tetragonal Al3Ti2 [P4/m] was studied in DFT-r2SCAN, where its cell volume V (Z = 2) equals 158.9 Å³.
Within DFT-PBEsol, hexagonal W2MoHf3N6 [P-62m] is found to have a cell volume of 127.2 Å³ and a number of atoms in the cell of 12.
triclinic Ca3Mg2FeC6O18 [P-1] was studied in DFT-r2SCAN, where its volume of the conventional unit cell equals 321.6 Å³, its number of atoms in the cell equals 30 and its volume per atom equals 10.72 Å³.
monoclinic AgBaSi2P3 [P21/m] was studied in DFT-r2SCAN, where its volume of the conventional unit cell (14 atoms) equals 325.7 Å³.
Within PET-OMat-S (machine-learned potential), rhombohedral ZnRu4Cr3 [R-3m] is found to have a conventional cell volume (hexagonal axes, Z = 3) of 318.6 Å³ and a volume per atom of 13.28 Å³.
Within PET-OMAD-S (machine-learned potential), rhombohedral CdSiPSb [R3m] is found to have a unit cell volume (hexagonal axes, Z = 3) of 299.6 Å³.
Within DFT-r2SCAN, orthorhombic KCN [Pmmn] is found to have a volume of the conventional unit cell of 135.4 Å³ and a number of atoms in the cell of 6.
Within PET-MAD-S 1.6 (machine-learned potential), tetragonal ZnCaRb2F6 [P4/mmm] is found to have a cell volume V (10 atoms) of 157.9 Å³ and a volume per atom of 15.79 Å³.
orthorhombic Ga5Cu2Ba [Immm] was studied in SevenNet-0 (machine-learned potential), where its volume of the unit cell (16 atoms) equals 306.7 Å³.
Within r2SCAN+rVV10, Ge3Te2Se [P-3m1] is found to have a cell volume of 147.5 Å³ and a number of formula units Z of 1.
tetragonal SrKAs [P4/nmm] was studied in r2SCAN+rVV10, where its cell volume V equals 188.1 Å³ and its number of formula units Z equals 2.
Within DFT-r2SCAN, cubic RuMn2Si [F-43m] is found to have a unit cell volume of 203.2 Å³, a number of formula units Z of 4 and a volume per atom of 12.70 Å³.
Sc2InGaN4 [R3m] was studied in vdW-DF3-opt2, where its cell volume (hexagonal axes) equals 270.0 Å³ and its number of formula units Z equals 3.
α-cristobalite SiO2 was studied in rigid-ion Morse (force field), where its unit-cell volume equals 159.4 Å³, its number of atoms in the cell equals 12 and its volume per atom equals 13.28 Å³.
Within rVV10, Hf2ZrTiSe8 [C2/m] is found to have a cell volume of 602.1 Å³ and a number of formula units Z of 2.
tetragonal Co3Mn5Si2 [I41md] was studied in r2SCAN+rVV10, where its unit cell volume (40 atoms) equals 476.4 Å³.